{"compound": "AgCdAsS4", "space_group": "I-4", "method": "r2SCAN+D3(BJ)", "hole effective mass mh* harmonically averaged over directions [m_0]": 0.854}